We ran r²SCAN on Cu2InGaTe4 in Amm2 and found that its energy relative to the I-42m order is 9.380 meV/atom.
We ran HSE06 on MgGa2SiAs4 in C2 and found that its energy relative to the I-42m order is 23.19 meV/atom.